Computed values

Within Boltzmann equation in PET-OMat, on a structure that the potential relaxed and DFT didn't, orthorhombic perovskite SRO (temperature: 300) is found to have an average phonon linewidth-to-frequency ratio at room temperature from the Boltzmann transport equation with a machine-learned interatomic potential of 3.23 %, a coherence fraction κ_C/κ_L at room temperature (MLIP, BTE) of 12.77 %, a Γ_4ph/Γ_total of heat-carrying modes (300 K, BTE, ML potential) of 11.4 % and a phonon MFP at 50% of cumulative κ_L at room temperature from the Boltzmann transport equation with an MLIP of 15.5 nm.